DFT results

We ran r2SCAN on CsNdO₂ (P6₃/mmc, no. 194) and found that its m_e* is 0.52 m_e.

We ran HSE06 on the (010) surface of SrCaZnP2 (Cmc21) (8.0 Å film) and found that its mean nearest-neighbor separation is 2.632 Å, its film thickness t from the outermost nuclear positions is 6.168 Å and its shortest interatomic contact is 2.377 Å.

When a lithium atom occupying a zinc lattice site paired with an indium vacancy (LiZn–VIn) in InGaZnO₄ (P2/m, no. 10) (ordered alloy) is calculated with HSE06 (remark: the host may rearrange around Li_Zn–v_In(-1); Li_Zn–v_In can rearrange into a lower defect), the metastable trap level E_t − E_v (−1/−2) is 2.03 eV and the metastable trap depth E_c − E_t (−1/−2) is 0.95 eV.

We ran PBEsol+D3 on chalcopyrite ZnSnP₂ (I-42d, no. 122) (+3% (110) biaxial strain, out-of-plane dimension fixed) and found that its calculated E_gap is 0.54 eV. When unstrained ZnSnP2 (chalcopyrite, I-42d) is measured, the band gap is 1.45 eV.

We ran r2SCAN on Dy₂Cu(SO₄)₂(TeO₃)₂ (P-1, no. 2) and found that its S–O nearest-neighbor distance is 1.46 Å, its Te–O nearest-neighbor distance is 1.88 Å, its Cu–O nearest-neighbor distance is 1.94 Å and its Dy–O nearest-neighbor distance is 2.27 Å.

We ran r2SCAN on Cu₃VTe₂S₂ (Cmm2, no. 35) and found that its Kurtz–Perry effective second-harmonic generation coefficient d_KP is 18.2 pm/V, its largest second-harmonic generation d coefficient for all-parallel polarisations is 27.5 pm/V and its Miller's ratio is 0.040 pm/V.

We ran HSE06 on a chlorine atom occupying an oxygen lattice site (ClO) in α-Sr₃(PO₄)₂ (R-3m, no. 166) (6c position, (x, y, z) = (0, 0, 0.33)) and found that its trap level E_t − E_v (+1/−1) is 4.72 eV and its trap depth E_c − E_t (+1/−1) is 2.72 eV.

When CoPt₂Sn₃Te₃ (Pca2₁, no. 29) is calculated with r2SCAN, the volume is 22.7 Å3/atom.

We ran r2SCAN+rVV10 on Tl2CS3 (C2/c) and found that its phonon cutoff frequency is 919 cm-1, its highest zone-centre LO frequency is 919 cm-1, its ⟨ω_ph⟩ is 241 cm-1, its Debye temperature from the mean phonon frequency is 463 K, its largest frequency gap in the phonon band structure is 373 cm-1 and its zero-point energy (ZPE) is 44.8 meV per atom.

We ran r2SCAN on SrRh2Ga2 (Fddd) and found that its elastic shear modulus is 33.5 GPa, its Young modulus is 88.9 GPa, its Poisson's ratio σ is 0.33, its theoretical density is 7.06 g/cm3, its bulk modulus is 82.0 GPa and its elastic anisotropy (universal index) is 0.45.

When ZnB₂O₄ (C2/c, no. 15) is calculated with HSE06+BSE, the binding energy of the first direct exciton is 0.832 eV and the RI at 589 nm (incl. excitons) is 1.846. Experiment gives ZnB2O4 (phase not stated) a refractive index of 1.643 (at 589 nm, least principal value).

We ran r2SCAN+U on CaLaV₂O₆ (Pm, no. 6) and found that its B/G is 1.95, its longitudinal elastic wave velocity (v_l) is 7.57 km s⁻¹, its v_t is 4.18 km s⁻¹, its mean acoustic wave velocity is 4.65 km s⁻¹, its θ_D is 615 K and its theoretical minimum κ_L is 1.7 W m⁻¹ K⁻¹.

When Fe₄PdPt₅ (P4/mmm, no. 123) is calculated with r2SCAN, the elastic shear modulus is 83.3 GPa, the Young modulus is 222 GPa, the Poisson's ratio σ is 0.33, the theoretical density is 15.3 g/cm3, the bulk modulus is 218 GPa and the elastic anisotropy (universal index) is 0.78.

We ran r2SCAN on InNb₄O₅F (P4/mmm, no. 123) and found that its O 2p orbital occupancy per atom is 4.8, its band center ε_2p − E_F of occupied O states is -5.74 eV, its F 2p orbital occupancy per atom is 5.6 and its band center ε_2p − E_F of occupied F states is -7.03 eV.

When Na₂P₃H (P-1, no. 2) is calculated with HSE06, the calculated smallest direct gap is 1.91 eV.

We ran r2SCAN on ScFe₆Sn₅Ge (P-6m2, no. 187) and found that its largest atomic magnetic moment is 2.66 μB, its μ_0M is 0.00 T, its absolute DOS spin polarization at E_F is 0.00 % and its E(lowest non-FM order) − E(FM) is -12 meV per magnetic atom.